DFT results

| Crystal | Symmetry | Functional | Remark | ΔE relative to the CsCl-type structure [meV/atom] |
|---|---|---|---|---|
| NiAl | P213, No. 198 | r2SCAN-L | doubtful: it includes the strain energy of another functional's geometry | 28.03 |